compound, symmetry, theory, result, experiment
L11 CuPt, "R-3m, No. 166", DFT (PBEsol), bulk modulus 230 GPa, -
Sb2Te3 (antimony tritelluride), "C2/m, No. 12", hybrid DFT (HSE06), theoretical band gap 0.38 eV, Sb2Te3 (R-3m): band gap 0.3 eV (300 K)